DFT results

Task: estimate the rVV10 result for Mn4AlC2As (P-6m2) (no spin) (remark: doubtful: it includes the strain energy of another functional's geometry).
Answer: ΔE vs. FM start 166.8 meV per Mn atom

Task: estimate the DFT (LDA) result for Mn2Ga2Si (P-3m1) (no spin) (remark: doubtful: it includes the strain energy of another functional's geometry).
Answer: ΔE vs. FM start 68.37 meV per Mn atom